monoclinic HgGa2Se2S2 (space group C2, monoclinic) by r²SCAN+rVV10 -> conventional cell volume (Z = 2) 335.0 Å³
monoclinic InAlGa2P3Sb (space group Pm, monoclinic) by GAM -> conventional cell volume 195.9 Å³, number of formula units Z 1
monoclinic C2H6Mg (space group P21/c, monoclinic) by r²SCAN+D3(BJ) -> conventional cell volume 299.1 Å³, number of formula units Z 4, volume per atom 8.307 Å³
rock-salt tin(II) sulfide by LDA+SOC -> conventional cell volume 184.8 Å³, number of formula units Z 4
Pt2AuZn (space group Pmm2) by SevenNet-0 (machine-learned potential) -> conventional cell volume 63.06 Å³, number of formula units Z 1, volume per atom 15.77 Å³
monoclinic Zr4GeP7 (space group Pm, monoclinic) by PBEsol -> conventional cell volume (Z = 1) 197.7 Å³
Cs2CuAlCl6 (space group I-42m) by r²SCAN+rVV10 -> conventional cell volume 694.8 Å³, number of formula units Z 2
monoclinic CrP4 (chromium tetraphosphide) (space group C2/c, monoclinic) by revTPSS -> conventional cell volume (Z = 4) 291.8 Å³, volume per atom 14.59 Å³